The Zr self-interstitial ($\mathrm{Zr_{i}}$) in zircon-type ZrSiO$_{4}$ was studied in HSE06, where its zero-phonon transition energy for electron capture by the q = +4 defect equals 3.43 eV, its lattice relaxation energy for electron capture by the +4 charge state equals 1.55 eV, its average phonon energy for electron capture in charge state +4 equals 54 meV, its classical energy barrier to non-radiative electron capture by the defect in charge state +4 equals 0.57 eV, its PL peak position for radiative electron capture by the +4 charge state equals 1.88 eV and its spectral width of the emission at T = 300 K (e⁻ capture, initial q = +4) equals 0.77 eV.
A missing Sb atom ($\mathrm{v_{Sb}}$) in chalcopyrite SnMgSb$_{2}$ was studied in r2SCAN+rVV10 with HSE06 band edges, where its zero-phonon transition energy for electron capture by the q = 0 defect equals 0.67 eV, its lattice relaxation energy for electron capture by the 0 charge state equals 0.16 eV, its average phonon energy for electron capture in charge state 0 equals 13 meV, its classical energy barrier to non-radiative electron capture by the defect in charge state 0 equals 0.40 eV, its PL peak position for radiative electron capture by the 0 charge state equals 0.51 eV and its spectral width of the emission at T = 300 K (e⁻ capture, initial q = 0) equals 0.22 eV.
Within r2SCAN+rVV10 with HSE06 band edges, a missing Hg atom ($\mathrm{v_{Hg}}$) in Zn$_{3}$HgSe$_{4}$ (Pmn2$_{1}$) (remark: further charges may be stable) is found to have a zero-phonon transition energy for electron capture by the q = -1 defect of 1.11 eV, a lattice relaxation energy for electron capture by the -1 charge state of 0.37 eV, an average phonon energy for electron capture in charge state -1 of 18 meV, a lower bound on the Huang–Rhys factor S for electron capture in charge state -1 of 21.1, a classical energy barrier to non-radiative electron capture by the defect in charge state -1 of 0.37 eV and a PL peak position for radiative electron capture by the -1 charge state of 0.74 eV.
A substitutional Sm impurity at the Mg site in rhombohedral WMg₃O₆ (R-3, no. 148) was studied in r2SCAN with HSE06 band edges (remark: further charges may be stable), where its zero-phonon line energy E$_{ZPL}$ for capture of a hole by the defect with charge 0 equals 3.61 eV, its d$_{FC}$ (hole capture, initial charge state 0) equals 0.98 eV, its average phonon energy for hole capture in charge state 0 equals 80 meV, its Huang–Rhys factor (lower bound) for hole capture in the 0 charge state equals 12.3, its classical barrier ΔE$_{b}$ for non-radiative hole capture in the 0 charge state equals 1.75 eV and its photoluminescence peak energy for radiative recombination of a valence-band hole with the defect in charge state 0 equals 2.63 eV.
Within r2SCAN with HSE06 band edges, Y on Sr's site in SrNiF6 (R-3m) (remark: further charges may be stable) is found to have a zero-phonon line energy E$_{ZPL}$ for capture of a hole by the defect with charge 0 of 2.24 eV, a d$_{FC}$ (hole capture, initial charge state 0) of 1.03 eV, an average phonon energy for hole capture in charge state 0 of 47 meV, a Huang–Rhys factor (lower bound) for hole capture in the 0 charge state of 22.0, a classical barrier ΔE$_{b}$ for non-radiative hole capture in the 0 charge state of 0.36 eV and a photoluminescence peak energy for radiative recombination of a valence-band hole with the defect in charge state 0 of 1.21 eV.
Within r2SCAN with HSE06 band edges, Cd on the Ag site ($\mathrm{Cd_{Ag}}$) in silver(I) sulfite (Ag$_{2}$SO$_{3}$) (P2$_{1}$/c) (on the 4e position, fractional coordinates 0.37, 0.11, 0.56) is found to have a zero-phonon line energy E$_{ZPL}$ for capture of a hole by the defect with charge 0 of 2.31 eV, a d$_{FC}$ (hole capture, initial charge state 0) of 0.75 eV, an average phonon energy for hole capture in charge state 0 of 31 meV, a Huang–Rhys factor (lower bound) for hole capture in the 0 charge state of 24.4, a classical barrier ΔE$_{b}$ for non-radiative hole capture in the 0 charge state of 0.81 eV and a photoluminescence peak energy for radiative recombination of a valence-band hole with the defect in charge state 0 of 1.56 eV.
Li on the Ca site ($\mathrm{Li_{Ca}}$) in HfCa$_{2}$O$_{4}$ (Pbam) was studied in r2SCAN with HSE06 band edges, where its zero-phonon transition energy for electron capture by the q = 0 defect equals 4.50 eV, its lattice relaxation energy for electron capture by the 0 charge state equals 1.22 eV, its average phonon energy for electron capture in charge state 0 equals 49 meV, its lower bound on the Huang–Rhys factor S for electron capture in charge state 0 equals 25.0, its classical energy barrier to non-radiative electron capture by the defect in charge state 0 equals 2.19 eV and its PL peak position for radiative electron capture by the 0 charge state equals 3.27 eV.
Br on the Se site ($\mathrm{Br_{Se}}$) in sulvanite-type copper vanadium selenide was studied in r2SCAN with HSE06 band edges, where its zero-phonon transition energy for electron capture by the q = +1 defect equals 1.07 eV, its lattice relaxation energy for electron capture by the +1 charge state equals 0.11 eV, its average phonon energy for electron capture in charge state +1 equals 23 meV, its lower bound on the Huang–Rhys factor S for electron capture in charge state +1 equals 4.9, its classical energy barrier to non-radiative electron capture by the defect in charge state +1 equals 2.02 eV and its PL peak position for radiative electron capture by the +1 charge state equals 0.95 eV.